Task: estimate the r2SCAN result for α-germanium(II) telluride (R3m).
Answer: unit cell volume (hexagonal axes, 6 atoms) 167.7 Å³

Task: estimate the PBEsol result for MgY2Ag (P4mm).
Answer: unit cell volume 98.33 Å³, number of formula units Z 1 and volume per atom 24.58 Å³

Q: What does PBEsol give for Ti3ZnN (Pm-3m)?
A: The unit cell volume (5 atoms) is 66.90 Å³.

Task: estimate the PBE result for CrRe2O6 (P42/mnm).
Answer: unit cell volume (18 atoms) 189.5 Å³

Task: estimate the r2SCAN result for rutile hafnium dioxide (P42/mnm).
Answer: unit cell volume 75.18 Å³, number of formula units Z 2 and volume per atom 12.53 Å³

Q: What does HSE06 give for Hf3Ti3CoSeS (P-6)?
A: The unit cell volume is 146.2 Å³, the number of formula units Z is 1 and the volume per atom is 16.24 Å³.

Q: What does SCAN give for CsRb2As (Fm-3m)?
A: The unit cell volume is 622.6 Å³ and the number of formula units Z is 4.

Task: estimate the HSE06+D3(BJ) result for CuC2As3 (Cmcm).
Answer: unit cell volume 360.6 Å³ and number of formula units Z 4

Task: estimate the r2SCAN result for CaLa2Mg3Ag3As6 (P31m).
Answer: unit cell volume 351.4 Å³ and number of formula units Z 1

Q: What does r²SCAN+rVV10 give for CO2 (carbon dioxide) (Pnma)?
A: The unit cell volume (12 atoms) is 162.3 Å³ and the volume per atom is 13.53 Å³.

Task: estimate the r2SCAN result for ordered MgSi0.5Ge0.5P2 (I-4).
Answer: unit cell volume 342.0 Å³ and number of atoms in the cell 16

Task: estimate the r2SCAN result for SrCu2Al (P63/mmc).
Answer: unit cell volume (8 atoms) 169.3 Å³

Task: estimate the r2SCAN result for Ag2NbSbO6 (Imma).
Answer: unit cell volume (Z = 4) 556.8 Å³

Q: What does HSE06 give for MgLi2GeS4 (I-42m)?
A: The unit cell volume is 329.0 Å³ and the number of formula units Z is 2.

Task: estimate the MACE-MPA-0 (machine-learned potential) result for Ge2Bi2S5 (Cm).
Answer: unit cell volume 468.8 Å³ and number of formula units Z 2

Q: What does r2SCAN give for K2GeSi6O15 (Cc)?
A: The unit cell volume (96 atoms) is 1277 Å³.

Task: estimate the PET-MAD-S 1.6 (machine-learned potential) result for MgGeN2 (magnesium germanium nitride) (P3m1).
Answer: unit cell volume 47.82 Å³ and number of formula units Z 1

Task: estimate the PBE result for Y3Pd4FeSn5 (C2/m).
Answer: unit cell volume (52 atoms) 1099 Å³

Q: What does r²SCAN+rVV10 give for YInTe3 (Ama2)?
A: The unit cell volume (20 atoms) is 757.2 Å³.

Task: estimate the PBEsol+D4 result for MgCuO2 (P4/mmm).
Answer: unit cell volume 39.32 Å³ and number of atoms in the cell 4

Q: What does r2SCAN give for YScH3 (Fd-3m)?
A: The unit cell volume (Z = 16) is 988.8 Å³.

Q: What does r2SCAN give for TaPd6Al (P63/mmc)?
A: The unit cell volume is 237.1 Å³, the number of formula units Z is 2 and the volume per atom is 14.82 Å³.

Task: estimate the r2SCAN result for NaCN2H (Pbcm).
Answer: unit cell volume 231.2 Å³ and number of formula units Z 4

Q: What does PET-OMat-S (machine-learned potential) give for FeCo2Ni (I-4m2)?
A: The unit cell volume is 88.33 Å³, the number of atoms in the cell is 8 and the volume per atom is 11.04 Å³.